Simulation summary

With r2SCAN, we obtain for the (100) surface plane of RuSe₂ in Pa-3, No. 205 (Se-terminated, with Ru beneath) an outer atoms move out from slab middle (Se) of -0.03 Å.